Compound & Space group & Functional & Remark & Result \\
\hline
TiS & I41md & MS1 & - & unit cell volume 119.1 Å³; number of atoms in the cell 8 \\
gamma-molybdenum monocarbide & - & PET-MAD-S 1.6 (machine-learned potential) & - & unit cell volume (2 atoms) 20.77 Å³; volume per atom 10.38 Å³ \\
rhombohedral Bi₆TeO₁₂ & R-3, No. 148 & r²SCAN+rVV10 & - & unit cell volume (hexagonal axes) 874.4 Å³; number of atoms in the cell 57 \\
rhombohedral CoV₃Mo₂ & R-3m, No. 166 & r²SCAN+rVV10 & - & unit cell volume (hexagonal axes, 18 atoms) 240.7 Å³ \\
tetragonal FeRh₄La₂Sb₃ & P-4m2, No. 115 & HSE06 hybrid DFT & - & unit cell volume 206.6 Å³; number of formula units Z 1 \\
monoclinic PbSi₃C₂Ge₂ & Pm, No. 6 & PET-MAD-S 1.6 (machine-learned potential) & doubtful: it relaxed to a cell whose proportions differ from the given one's by over 8% & unit cell volume (Z = 2) 272.8 Å³; volume per atom 17.05 Å³ \\
tetragonal Bi₂Hf & P4/nmm, No. 129 & OFR2 & - & unit cell volume 157.6 Å³; number of atoms in the cell 6; volume per atom 26.27 Å³ \\
hexagonal Pd₃Ti₃GeSi₂ & P-62m, No. 189 & OFR2 & - & unit cell volume (9 atoms) 134.1 Å³; volume per atom 14.91 Å³ \\
α-Fe2O3 & R-3c & GGA-PBEsol & doubtful: the run may have ended in a false, metastable or unconverged electronic or spin state & unit cell volume (hexagonal axes) 281.1 Å³; number of atoms in the cell 30 \\
trigonal Cu₂SbI & P3m1, No. 156 & PBE+D3(BJ) & - & unit cell volume 307.8 Å³; number of formula units Z 3 \\
monoclinic dimolybdenum pentoxide (Mo₂O₅) & C2/c, No. 15 & r²SCAN+U & - & unit cell volume 323.7 Å³; number of atoms in the cell 28; volume per atom 11.56 Å³ \\
B2 RuTi & - & r2SCAN meta-GGA & - & unit cell volume (2 atoms) 28.95 Å³; volume per atom 14.48 Å³ \\
orthorhombic CuFrO₂ & Cmcm, No. 63 & r²SCAN+D4 & - & unit cell volume 362.3 Å³; number of formula units Z 4 \\
orthorhombic manganese monoboride (MnB) & Cmcm, No. 63 & GGA-PBEsol & - & unit cell volume (Z = 4) 64.40 Å³; volume per atom 8.050 Å³ \\
tetragonal ZnAt₂ & I-42d, No. 122 & rev-vdW-DF2 & - & unit cell volume (12 atoms) 490.8 Å³ \\
orthorhombic ZnFe₁₄Mn & Cmmm, No. 65 & r2SCAN meta-GGA & - & unit cell volume (32 atoms) 384.0 Å³; volume per atom 12.00 Å³ \\